{"formula": "Ge5SSe2Te2", "sg": "I4mm", "xc": "r²SCAN+SOC", "volume [Å³ per atom]": 24.4}